Computed values

Compound & Symmetry & Method & Result \\
\hline
orthorhombic manganese tetrafluoride (MnF₄) & Pnma & r²SCAN+U+rVV10 shifted to the HSE06 gap & n (E ∥ a, λ = 589 nm) 1.67; index of refraction for b-polarized light (589 nm) 1.77; refractive index along the c axis at 589 nm 1.73 \\
KPuCl5 & C2/c & r²SCAN+rVV10 shifted to the HSE06 gap & index of refraction at 589 nm along a principal axis tilted 32° from a 1.80; n (λ = 589 nm, E at 56° to c) 1.87; index of refraction for b-polarized light (589 nm) 1.88 \\
orthorhombic Rb₄Cd₂PbSn & Amm2 & r²SCAN shifted to the HSE06 gap & n (E ∥ a, λ = 589 nm) 4.40; index of refraction for b-polarized light (589 nm) 2.35; refractive index along the c axis at 589 nm 4.90 \\
orthorhombic RbCuCdS₂ & Cmme & r²SCAN+rVV10 shifted to the HSE06 gap & n (E ∥ a, λ = 589 nm) 2.27; index of refraction for b-polarized light (589 nm) 2.24; refractive index along the c axis at 589 nm 2.26 \\
triclinic C₁₈H₁₃N₃O₃ & P-1 & r²SCAN+rVV10 shifted to the HSE06 gap & refractive index at 589 nm nearly normal to the bc plane 1.53; principal refractive index at 589 nm (42° from b) 2.23; n (λ = 589 nm, E at 32° to c) 5.62 \\
monoclinic Zn₂Pd₃O₈ & C2/m & r²SCAN shifted to the HSE06 gap & index of refraction at 589 nm along a principal axis tilted 3° from a 2.78; index of refraction for b-polarized light (589 nm) 2.93; refractive index at 589 nm approximately along c* 3.06 \\
monoclinic SrCuAlSe₃ & P2₁/m & r²SCAN shifted to the HSE06 gap & index of refraction for b-polarized light (589 nm) 2.67; n (λ = 589 nm, E at 35° to c) 2.70; index of refraction at 589 nm along a principal axis tilted 50° from a 2.94 \\
orthorhombic PdGeS₃ & Cmc2₁ & r²SCAN+rVV10 shifted to the HSE06 gap & n (E ∥ a, λ = 589 nm) 3.68; index of refraction for b-polarized light (589 nm) 3.00; refractive index along the c axis at 589 nm 3.71 \\
monoclinic Cs₃GeS₃ & C2/m & r²SCAN+rVV10 shifted to the HSE06 gap & index of refraction at 589 nm along a principal axis tilted 27° from a 2.08; index of refraction for b-polarized light (589 nm) 2.09; n (λ = 589 nm, E at 52° to c) 2.11 \\
triclinic Y₂Co(SO₄)₂(TeO₃)₂ & P-1 & r²SCAN+U shifted to the HSE06 gap & n (λ = 589 nm, E at 30° to c) 1.79; principal refractive index at 589 nm (55° from b) 1.86; index of refraction at 589 nm along a principal axis tilted 23° from a 1.88 \\
monoclinic Sr₃P₃N₇ & P2/c & r²SCAN shifted to the HSE06 gap & n (λ = 589 nm, E at 4° to c) 2.06; index of refraction for b-polarized light (589 nm) 2.06; refractive index at 589 nm nearly normal to the bc plane 2.11 \\
K3VTe2Se2 & Fmm2 & r²SCAN+rVV10 shifted to the HSE06 gap & n (E ∥ a, λ = 589 nm) 2.94; index of refraction for b-polarized light (589 nm) 3.07; refractive index along the c axis at 589 nm 3.22 \\
monoclinic MgCrSiO₅ & C2/c & r²SCAN+U shifted to the HSE06 gap & index of refraction for b-polarized light (589 nm) 2.08; refractive index at 589 nm nearly normal to the bc plane 2.35; n (λ = 589 nm, E at 10° to c) 4.08 \\
orthorhombic LuMnPO & Pmc2₁ & r²SCAN shifted to the HSE06 gap & n (E ∥ a, λ = 589 nm) 2.84; index of refraction for b-polarized light (589 nm) 3.67; refractive index along the c axis at 589 nm 4.41 \\
monoclinic BaW₂O₆ & C2/m & r²SCAN+U shifted to the HSE06 gap & n (λ = 589 nm, E at 17° to c) 1.98; index of refraction for b-polarized light (589 nm) 2.36; index of refraction at 589 nm along a principal axis tilted 20° from a 2.68 \\
tetragonal BiF₄ & I4/mmm & r²SCAN+rVV10 shifted to the HSE06 gap & RI at 589 nm (polarization ⊥ c) 2.03; refractive index along the c axis at 589 nm 1.74 \\